Computed values

At the PBEsol+DMFT level, cubic BaNbO3 shows a largest lasting moment of a d shell in the paramagnet of 0.199 μB, a largest instantaneous moment of a d shell of 1.488 μB and a mass enhancement of the quasiparticles of 1.240. At the TM level, BaRh3B2 (P6/mmm) (remark: doubtful: it includes the strain energy of another functional's geometry) shows a formation energy of -0.44 eV per atom. According to HSE03, YFeC2 (P4/nmm) has a density of states within about 0.2 eV of the Fermi level of 0.366 states/eV per atom, a spin polarisation near the Fermi level of 1.62 % and a largest spin moment on one atom of 2.210 μB. According to HSE06, ZrCuAl (Imma) has a magnetic moment of 0.39 μB per atom. At the r2SCAN level, CaAu2Zn2 (P4/nmm) shows a calculated band gap with spin-orbit coupling of 0.00 eV. At the r2SCAN level, TaFeP (Pnma) shows a resistivity rise at 300 K of 0.40 % per K, a resistivity at 77 K of 4.9 μΩ cm, a resistivity of 8nm wire along best of three axes at 300 K of 75 μΩ cm, a current weighted mean free path at 300 K of 8.4 nm, a Drude lifetime at 300 K of 29 fs and an electronic thermal conductivity by Wiedemann Franz at 300 K of 16 W/(m K). At the LDA level, InBiO4 (Cmmm) shows a formation energy of -1.49 eV per atom. According to r2SCAN, Cu3Mo2O9 (P-1) has a bulk over shear modulus of 1.92, a longitudinal sound speed of 4.20 km/s, a transverse sound speed of 2.33 km/s, a mean sound speed of 2.60 km/s, a Debye temperature of 325 K and a minimum lattice thermal conductivity of 0.87 W/(m K). At the r2SCAN+rVV10 and r2SCAN level, YAlSe3 (Pm) shows an elastic constant (C11) of 46.7 GPa, an elastic constant (C12) of 11.9 GPa, an elastic constant (C13) of 19.5 GPa, an elastic constant (C22) of 102 GPa, an elastic constant (C23) of 13.5 GPa and an elastic constant (C33) of 69.5 GPa. At the HSE06 level, ZnScAlSeTe3 (P1) shows a calculated band gap of 1.59 eV. At the r2SCAN level, Cu2SnS3 (Cmc2_1) shows a nearest neighbours (Cu–S) of 2.29 Å and a nearest neighbours (Sn–S) of 2.40 Å. According to r2SCAN, Ba3Au4Ge4 (Immm) has an elastic constant (C11) of 106 GPa, an elastic constant (C12) of 38.5 GPa, an elastic constant (C13) of 44.3 GPa, an elastic constant (C22) of 80.1 GPa, an elastic constant (C23) of 48.3 GPa and an elastic constant (C33) of 102 GPa. At the r2SCAN+rVV10 level, Cs4PbO4 (P2_1/c) shows an electrons per atom (filled shells, O 2p) of 5.1 and a band centre from the valence band top (filled shells, O 2p) of -0.76 eV. According to r2SCAN+rVV10, Cs2Ho2PuS6 (C2/m) has a net moment without 4f moments of 0.00 μB per formula unit. In the lab, YbB6 (Pm-3m) shows a work function of 3.13 eV (thermionic emission). According to r2SCAN, the YbB6(110) surface (Pm-3m) (terminated by 2 B over 2 B) has a work function of 5.36 eV. According to r2SCAN+D3(BJ), ordered ZrS1.25Se0.5Te0.25 (P3m1) (at 8 GPa) has a lattice constant a of 3.535 Å, a lattice constant c of 23.21 Å, a density of 5.360 g/cm³, a mean distance to the nearest neighbour of 2.590 Å, a shortest distance from Se to its first shell of neighbours of 2.641 Å and a longest distance from Se to its first shell of neighbours of 2.645 Å.